First-principles data

A neutral niobium-on-zirconium antisite defect (Nb(Zr)) in a sheet of HfZrNbS6 (36-site supercell) was studied in DFT-HSE06, where its density of states within about 0.4 eV of the Fermi level equals 0.253 states/eV per atom.
Ti3VC2 [P63/mmc] was studied in r²SCAN+rVV10 (remark: doubtful: the cell's symmetry or starting geometry may have kept it from a lower structure), where its density of states within about 0.4 eV of the Fermi level equals 0.688 states/eV per atom.
Nb2NiP [P21/m] was studied in DFT-r2SCAN, where its permittivity at 633 nm (ε1) equals 5.4 and its permittivity at 633 nm (ε2) equals 23.
Within r²SCAN+U+rVV10, Cs3CoBr5 [I4/mcm] is found to have a mean on site force constant (Cs) of 26 N/m, a mean on site force constant (Co) of 139 N/m and a mean on site force constant (Br) of 49 N/m.
Within DFT-r2SCAN, Zr3Pd2PtGa3 [P-6] is found to have a states at the Fermi level per eV per atom of its element (Zr 4d) of 0.69, a states at the Fermi level per eV per atom of its element (Pd 4d) of 0.14, a states at the Fermi level per eV per atom of its element (Pt 5d) of 0.18, a states at the Fermi level per eV per atom of its element (Ga 4s) of 0.021 and a states at the Fermi level per eV per atom of its element (Ga 4p) of 0.20.
Within DFT-r2SCAN, Ni5Cu4 [I4/mmm] is found to have a plasma frequency of 5.62 eV, a rms Fermi velocity of 3.72 ×10⁵ m/s, a resistivity times mean free path of 8.14 ×10⁻¹⁶ Ω m², a lowest plasma frequency of 5.52 eV, a highest plasma frequency of 5.67 eV and a resistivity times mean free path along best axis of 8.13 ×10⁻¹⁶ Ω m².
Within r²SCAN+rVV10, MoO2(010) (P21/c) grown on LaGaO3(110) (Pnma) is found to have a shortest distance across of 1.91 Å and an interface dipole of 2.43 eV.
Within DFT-r2SCAN, SrHfSi2O7 [C2] is found to have an energy above hull of 26 meV/atom, a cohesive energy of 6.74 eV/atom, a density of 5.13 g/cm³ and a formation energy with spin-orbit coupling of -3.343 eV/atom.
Within r²SCAN+rVV10, SiO2(10-10) (P3221) grown on ZrO2(110) (Fm-3m) is found to have a shortest distance across of 1.62 Å.
Within r²SCAN+rVV10, KAl3SnP4 [P3m1] is found to have a volume of 23 Å³ per atom.
The (010) face of Yb2Zn3Ge3 [C2/m] (Yb2Zn3Ge3 termination above Yb2Zn3Ge3) was studied in DFT-r2SCAN, where its surface energy equals 1.1 J/m².
Mn2Co2GeSi [Pmc21] was studied in DFT-r2SCAN, where its site moments (Ge) equals -0.09 μB and its site moments (Si) equals -0.11 μB.
Within DFT-r2SCAN, Sr2InGe2 [P4/mbm] is found to have an elastic constant (C11) of 62.6 GPa, an elastic constant (C12) of 30.5 GPa, an elastic constant (C13) of 26.2 GPa, an elastic constant (C33) of 99.8 GPa, an elastic constant (C44) of 42.0 GPa and an elastic constant (C66) of 38.2 GPa.
Within r²SCAN+rVV10, La2UTc2 [C2/c] (remark: with spin-orbit coupling) is found to have an energy above competing phases of 52 meV/atom.
Within DFT-r2SCAN, Y3ONSe2 [C2/m] (at 300 K) is found to have a lattice thermal conductivity of 4.7 W/(m K), an isotopically pure lattice thermal conductivity of 4.8 W/(m K), a lattice thermal conductivity in 100 nm grains of 3.3 W/(m K), a lattice thermal diffusivity of 2.7 mm²/s, an isochoric heat capacity of 1.75 MJ/(m³ K) and a heat capacity weighted anharmonic linewidth percent of frequency of 1.3.
Within DFT-r2SCAN, substitutional platinum on the hafnium site (Pt(Hf)) in melt-quenched amorphous Hf33.33O66.67 (Δμ_Pt = 0 (fcc), Δμ_Hf = 0 (hcp), EF − E_VBM = 0, site average) (remark: the same calculation in HSE06 failed its lab check; a learned potential made the glass) is found to have a formation energy (charge +1) of 9.98 eV, a formation energy (charge 0) of 10.43 eV, a formation energy (charge -1) of 12.40 eV, a formation energy (charge -2) of 13.88 eV, a formation energy (charge -3) of 17.04 eV and a formation energy (charge -4) of 19.67 eV.
Within DFT-HSE06, K2MoF6 [P-3m1] is found to have a calculated band gap of 2.1 eV.
melt-quenched amorphous Se69Ge25P6 was studied in r²SCAN with HSE06's shift (remark: a learned potential made the glass), where its refractive index at 1550 nm equals 2.467.
Within r²SCAN+rVV10, MgSb4Te7 [P-3m1] is found to have a volume of 32 Å³ per atom.
MgNi2Ga [Fm-3m] was studied in DFT-PBEsol, where its elastic constant C44 equals 94.66 GPa and its Poisson's ratio (Hill average) equals 0.357.
C6H2F4O2 [P21/c] (under biaxial strain of +2% in the (010) plane) was studied in DD-RSH-CAM, where its calculated smallest direct gap equals 6.647 eV.
Within DFT-r2SCAN, Y2Nb2Ge2C [I4/mmm] is found to have a permittivity at 633 nm (ε1) of 0.78 and a permittivity at 633 nm (ε2) of 16.
Within PBEsol+DMFT at 600 K with a fixed double counting, paramagnetic, NdNiC [P42/mmc] (remark: 4f levels left out; 4f moments left out) is found to have a paramagnet's gap by DMFT of 0.0 eV, a mass enhancement by DMFT of 1.18, an electronic heat capacity coefficient γ by DMFT, per formula unit of 2.7 mJ/(mol K²), a largest instantaneous local moment along one axis by DMFT of 1.07 μB and a paramagnet's largest lasting local moment along one axis by DMFT of 0.06 μB.
Within DFT-HSE06, substitutional molybdenum on the hafnium site (Mo(Hf)) in CdI2-type hafnium disulfide is found to have a relaxation energy (hole capture at charge -1) of 0.36 eV, a mean phonon energy (hole capture at charge -1) of 33 meV, a lower bound on the Huang Rhys factor (hole capture at charge -1) of 10.8 and an emission width at 300 K (hole capture at charge -1) of 0.34 eV.
Within DFT-r2SCAN, Hg3InAsSF4 [P3m1] is found to have a density of 6.92 g/cm³, an energy above competing phases of 57 meV/atom and a cohesive energy of 2.73 eV/atom.
the 6H-SiC(0001)–HfGa3 interface was studied in DFT-r2SCAN, where its interface energy equals 1.66 J/m².
NaLiGeP2 [P2/m] was studied in DFT-r2SCAN, where its energy of formation equals -0.4 eV per atom.
Within DFT-r2SCAN, RhV3S6 [P-1] is found to have an elastic constant (C44) of 71.3 GPa, an elastic constant (C55) of 69.2 GPa, an elastic constant (C66) of 56.2 GPa, an elastic constant (C14) of 1.2 GPa, an elastic constant (C15) of 4.8 GPa and an elastic constant (C16) of 3.7 GPa.
barylite-1O (BaBe2Si2O7) was studied in DFT-r2SCAN, where its highest mode slope equals 5.0 cm-1/GPa, its highest mode Gruneisen parameter equals 0.44, its least Gruneisen parameter of modes from 50 cm-1 equals 0.15 and its bulk modulus equals 93 GPa.
Within r²SCAN+rVV10 with HSE06 band edges, F-43m GaAs(110) on P-4m2 InGaP2(100) [zincblende (110)] is found to have a valence offset (film less substrate) of 0.408 eV and a conduction offset (film less substrate) of -0.0672 eV. Measurements on the interface of Ga0.5In0.5P with GaAs find a valence band offset of 262 meV (GaAs's edge is the higher, film, lattice-matched, from band gap difference of 483 meV minus measured conduction band offset, infrared intersubband absorption). Measurements on the interface of GaAs with In0.5Ga0.5P find a conduction band offset of 0.12 eV (In0.5Ga0.5P's edge is the higher).
BaAu6Si2 [P4/mmm] was studied in DFT-r2SCAN, where its electrons per atom (filled shells, Ba 5p) equals 6.0, its band centre from the Fermi level (filled shells, Ba 5p) equals -14.29 eV, its electrons per atom (filled shells, Au 5d) equals 9.7, its band centre from the Fermi level (filled shells, Au 5d) equals -4.75 eV, its electrons per atom (filled shells, Si 3p) equals 3.4 and its band centre from the Fermi level (filled shells, Si 3p) equals -4.04 eV.
Within DFT-r2SCAN, CrB-type ThCo is found to have a shear modulus of 22.5 GPa, a Young's modulus of 63.0 GPa, a Poisson ratio of 0.40, a density of 11.8 g/cm³, a hydrostatic bulk modulus of 100 GPa and a universal anisotropy index of 3.5.